DFT results

## TaPd6Bi [P4/mmm], neutral Ta vacancy, 32-atom cell, from the pure elements
optB88-vdW results
remark: doubtful: it includes the strain energy of another functional's geometry
energy of formation: 1.42 eV

## PuPt [Cmcm, no. 63]
DFT (r2SCAN) results
total DOS at the Fermi energy calculated with SOC: 1.10 per eV per atom

## GaAl5N6 [P3m1, no. 156]
DFT (PBEsol) results
mean atomic volume: 10.6 Å^3/atom

## Cr3B4 [Immm, no. 71]
MS2 results
spin magnetic moment of Cr: 1.36 μB

## scheelite-type CaMoO4 [I41/a], (101) surface, ending in O over O, Mo and O, from the bulk band edges
hybrid DFT (HSE06) results
VBM depth below vacuum: 10.13 eV

## zinc-blende ZnS [F-43m], interstitial Zn, in the growth that favours it most
r2SCAN with HSE06 band edges results
formation energy (charge +2, Fermi level at VBM): -1.25 eV
formation energy (charge 0, Fermi level at VBM): 3.92 eV

## SrBiO2Cl [Cmcm, no. 63], T/K = 300
DFT (r2SCAN) results
size of cubic forces relative to harmonic forces in per cent for classical thermal motion: 16
4ph percentage of the scattering rate of heat-carrying modes: 12
tunnelling contribution as a percentage of thermal conductivity: 5

## ordered Hg0.5Cd0.5S [Cm, no. 8]
DFT-LDA results
remark: doubtful: the gap is so narrow that the bands may be crossed or inverted
calculated minimum direct band gap: 0.127 eV

## Sr2ZnBiP [P21/m]
r2SCAN+SOC results
remark: The undoped crystal's own electrons and holes change the coefficient by 10 μV/K or more up to 10¹⁸ per cm³ at 600 K and up to 10¹⁹ at 900 K, and the second set's often at heavier doping and lower temperature too. Those values hang on the gap, and on giving electrons and holes the same relaxation time. r2SCAN usually makes a gap too narrow
intrinsic Seebeck coefficient at 300 K: 460 μV/K
intrinsic Seebeck coefficient at 600 K: 235 μV/K
intrinsic Seebeck coefficient at 900 K: 161 μV/K

## CmSbS [P4/nmm]
DFT (r2SCAN) results
E_form (SOC): -1.529 eV/atom
total DOS at the Fermi energy calculated with SOC: 0.07 per eV per atom

## Sr3ZnBi2O9 [P-3m1, no. 164]
hybrid DFT (HSE06) results
remark: doubtful
calculated minimum direct band gap: 0.623 eV

## BaSrPdO3 [Fddd]
r2SCAN+rVV10 results
volumetric mass density: 6.51 g cm⁻³
formation energy with respect to competing phases: 7 meV per atom
cohesive energy Ec: 5.13 eV/atom

## MnP-type zirconium monotelluride
DFT (r2SCAN) results
elastic compliance constant s11 at T = 0 K: 14.7 1/TPa
elastic compliance constant s22 at T = 0 K: 12.4 1/TPa
elastic compliance constant s33 at T = 0 K: 9.93 1/TPa
elastic compliance constant s12 at T = 0 K: -6.56 1/TPa
elastic compliance constant s13 at T = 0 K: -5.46 1/TPa
elastic compliance constant s23 at T = 0 K: -0.83 1/TPa

## CaPtSn [P-62m, no. 189]
DFT (r2SCAN) results
unscreened Drude plasma frequency ħω_p: 3.79 eV
minimum principal-axis bare plasma energy ħω_p,min: 3.35 eV
lowest plasmon energy ħω_pl: 13.02 eV
plasmonic figure of merit −ε′/ε″ at 633 nm: 0.08
total solar absorptance of an opaque surface: 44 %
visible light transmission (VLT) through a 10 nm film: 30 %

## Rb2MoOBr5 [I4mm]
r2SCAN+U+rVV10 results
mean atomic volume: 30.6 Å^3/atom

## Ca3Pd2Ag7 [R-3m, no. 166]
DFT (r2SCAN) results
electronic DOS at the Fermi energy: 0.42 per eV per atom